Simulation summary

At the DFT (r2SCAN) level, V2WCr (Immm, No. 71) shows a real part of the dielectric function at 633 nm of 1.4 and an ε_2 at 633 nm of 26.